DFT results

r²SCAN run on Rh6In2Si (space group Fm-3m) finished: magnetic moment = 0.00 μB/atom
r²SCAN run on monoclinic AlCaLa (space group C2/m) finished: magnetic moment = 0.00 μB/atom
r2SCAN+rVV10 run on monoclinic Br8CuK3Na3 (space group C2/m) finished: magnetic moment = 0.00 μB/atom
r2SCAN+rVV10 run on rhombohedral AlCdSbSe (space group R3m) finished: magnetic moment = 0.00 μB/atom
r2SCAN+U run on monoclinic Ca2NiO6Pa (space group C2/m) finished: magnetic moment = 0.00 μB/atom
GGA-PBEsol run on ScMn2Al5 (space group I4/mmm) finished: magnetic moment = 0.53 μB/atom
r²SCAN run on Sc2Fe5C4 (space group Fmmm) finished: magnetic moment = 0.34 μB/atom
r2SCAN+rVV10 run on tetragonal BCu2GaTe4 (space group I-4) finished: magnetic moment = 0.00 μB/atom